DFT results

Q: What does r²SCAN give for NaZnBi in P4/nmm, No. 129?
A: The unit-cell volume is 154.9 Å³ and the number of atoms in the cell is 6.

Q: What does r2SCAN+rVV10 give for La3InGa2N6 in Cc?
A: The volume of the conventional unit cell (Z = 4) is 721.0 Å³.

Task: estimate the PET-OMAD-S (machine-learned potential) result for WVSi4 in Cmmm.
Answer: cell volume V (12 atoms) 155.8 Å³

Task: estimate the GGA-PBE result for In in P6/mmm, No. 191.
Answer: volume of the conventional unit cell 84.59 Å³ and number of atoms in the cell 3